Calculations on non-crystalline S-Ge (16 at.% Ge, balance S) with r2SCAN+rVV10 (remark: a learned potential made the glass) yield an electronic dielectric constant of 4.41 and a static dielectric constant of 5.24.

With r2SCAN+rVV10, we obtain for the Pt (111)–Ti-terminated Ti5Si3 (0001) interface a spacing of 1.09 Å.

With r2SCAN+rVV10, we obtain for S (space group P3_221, No. 154) an energy above hull of 23 meV/atom, a cohesive energy of 3.05 eV/atom and a density of 2.24 g/cm³. As measured, S (Fddd) has a cohesive energy of 277 kJ/mol, or 2.871 eV per atom (sublimation enthalpy to atoms at 298 K). As measured, S (rhombic α, Fddd) has a density of 2.07 g/cm³ (293 K).

Calculations on SrAcOsO6 (space group P-31c) with r2SCAN yield a net moment of 0.11 μB per atom.

Calculations on HfCu4Ag (space group F-43m) with r2SCAN yield an interband ε2 (3 eV) of 12 and an interband ε2 (5 eV) of 7.0.

With r2SCAN+rVV10, we obtain for Cs3P7 (space group P41) an elastic constant (C11) of 21.5 GPa, an elastic constant (C12) of 9.4 GPa, an elastic constant (C13) of 8.9 GPa, an elastic constant (C33) of 29.8 GPa, an elastic constant (C44) of 4.7 GPa and an elastic constant (C66) of 5.0 GPa.

With r2SCAN with HSE06 band edges, we obtain for a N antisite on the Ga site in ordered Ga0.5Al0.5N (space group P3m1, No. 156) a zero phonon line (electron capture at charge +1) of 2.11 eV, a relaxation energy (electron capture at charge +1) of 0.75 eV, a mean phonon energy (electron capture at charge +1) of 63 meV, a lower bound on the Huang Rhys factor (electron capture at charge +1) of 12.0, a classical barrier to nonradiative capture (electron capture at charge +1) of 0.61 eV and an emission peak if radiative (electron capture at charge +1) of 1.36 eV.

Calculations on the (01-12) surface of delafossite CuScO2 (space group R-3m) (ending in O over CuSc, from the bulk band edges) with HSE06 yield a surface ionization energy of 5.50 eV.